DFT results

Formula; Symmetry; Theory; Unit cell volume (Z = 4) [Å³]
GaIr3; Fm-3m, cubic; BEEF-vdW; 240.6